Calculations on LaTaAsO (P4/nmm) with r2SCAN meta-GGA yield an average QTAIM charge of La of 1.99 e, an average QTAIM charge of Ta of 0.75 e, an average QTAIM charge of As of -1.40 e and an average QTAIM charge of O of -1.34 e. Calculations on Y₅Co₂Zn (I4/mcm) with r2SCAN meta-GGA yield an average QTAIM charge of Y of 1.27 e, an average QTAIM charge of Co of -2.02 e and an average QTAIM charge of Zn of -2.34 e.